According to r2SCAN meta-GGA, Gd3Mg2Au3In in Amm2 has a Fermi-level density of states g(EF) in the presence of SOC of 0.59 per eV per atom.